First-principles data

Q: What does GAM give for ordered FrBr0.75I0.25 [Cmmm, #65] (remark: doubtful)?
A: The reciprocal of the direction-averaged inverse hole effective mass is 1.862 m0.

Task: estimate the r2SCAN result for cristobalite-type germania [P41212, #92].
Answer: reciprocal of the direction-averaged inverse hole effective mass 2.640 m0

Task: estimate the LMBJ result for SnGeSi6 [I-4] (1 + 1 superlattice).
Answer: reciprocal of the direction-averaged inverse hole effective mass 0.235 m0

Q: What does r²SCAN+D3(BJ) give for C10H8 [P21/c] (at 1.5 GPa)?
A: The reciprocal of the direction-averaged inverse hole effective mass is 1.877 m0.